formula	space group	theory	energy of formation [eV per atom]
Ba-La-Pd-Pt compound BaLa<sub>2</sub>PdPt<sub>2</sub>	Cmcm	r²SCAN+rVV10	-1.0